First-principles data

[r2SCAN] AlSrSi (P63/mmc): states at the Fermi level = 0.41 per eV per atom
[r2SCAN] CuPS (Pnma): states at the Fermi level = 0.035 per eV per atom
[r2SCAN] Sn3Ca4Sr3N2 (Cmmm): states at the Fermi level = 0.11 per eV per atom
[r2SCAN] TiPd4 (I4/m): states at the Fermi level = 1.00 per eV per atom
[r2SCAN] Hf2ScN2 (Immm): states at the Fermi level = 0.46 per eV per atom
[r2SCAN] Zn3RuSc10 (P63/mmc): states at the Fermi level = 0.71 per eV per atom
[r2SCAN] Lu3Be2Si4 (C2/m): states at the Fermi level = 0.23 per eV per atom
[r²SCAN+U+rVV10] FeI2F2 (Cmmm): states at the Fermi level = 0.11 per eV per atom
[r2SCAN] Pt5Y3 (Cmcm): states at the Fermi level = 0.35 per eV per atom
[r2SCAN] AuPd3La2 (Fmmm): states at the Fermi level = 0.48 per eV per atom
[r2SCAN] Pd2Ni2Ti3As4 (Pm): states at the Fermi level = 0.19 per eV per atom
[r2SCAN] AlZnMg14O16 (Pmmm): states at the Fermi level = 0.019 per eV per atom
[r2SCAN] W3NbTa4 (Pmmm): states at the Fermi level = 0.89 per eV per atom
[r2SCAN] NiCoCaAs2 (I-4m2): states at the Fermi level = 0.37 per eV per atom
[r2SCAN] Ga2NiTb (Cmcm): states at the Fermi level = 0.37 per eV per atom
[r2SCAN] GaLaCa2N (P4/mmm): states at the Fermi level = 0.72 per eV per atom
[r²SCAN+rVV10] ordered HgSe0.75S0.25 (Pmn21): states at the Fermi level = 0.005 per eV per atom
[r2SCAN] Zn6Au2Ca (P4/mmm): states at the Fermi level = 0.29 per eV per atom
[r2SCAN] In3CuLa3Ge2 (P-62m): states at the Fermi level = 0.57 per eV per atom
[r2SCAN] Ru2Sr2CP2 (C2/m): states at the Fermi level = 0.53 per eV per atom
[r²SCAN+rVV10] SrYSe2 (R-3m): states at the Fermi level = 0.38 per eV per atom
[r²SCAN+rVV10] IrSrSb (C2/m): states at the Fermi level = 0.29 per eV per atom
[r2SCAN] Sc12Co6Ga (Im-3): states at the Fermi level = 0.65 per eV per atom
[r2SCAN] Au6Ca2Si (Fm-3m): states at the Fermi level = 0.32 per eV per atom
[r2SCAN] Zn5Cu5Zr2 (Pmmm): states at the Fermi level = 0.33 per eV per atom
[r2SCAN] In11PtLa3 (P4/mmm): states at the Fermi level = 0.43 per eV per atom
[r2SCAN] Sc6As3P2Te (C2/m): states at the Fermi level = 0.19 per eV per atom
[r2SCAN] TmFe2Si2 (I4/mmm): states at the Fermi level = 0.29 per eV per atom
[r2SCAN] CoTaY (P4/nmm): states at the Fermi level = 0.82 per eV per atom
[r²SCAN+U] Fe6Mn2CaSr7O24 (Amm2): states at the Fermi level = 0.12 per eV per atom
[r2SCAN] Ga3Rh4La2Ca (P-4m2): states at the Fermi level = 0.46 per eV per atom
[r2SCAN] In3Ag (R-3m): states at the Fermi level = 0.34 per eV per atom